{"formula": "NiPS3", "sg": "C2/m", "xc": "MS2", "volume of the unit cell (20 atoms) [Å³]": 395.8}
{"formula": "Mo₆Nb₁₁O₄₈Re", "sg": "No. 1", "xc": "HSE06", "volume of the unit cell [Å³]": 918.1, "number of atoms in the cell": 66}
{"formula": "PbGe2Se2Te", "sg": "P3m1", "xc": "r2SCAN", "volume of the unit cell [Å³]": 162.7, "number of atoms in the cell": 6}
{"formula": "CaNiO₄Sc", "sg": "No. 7", "xc": "r2SCAN+U", "volume of the unit cell [Å³]": 607.0, "number of formula units Z": 8}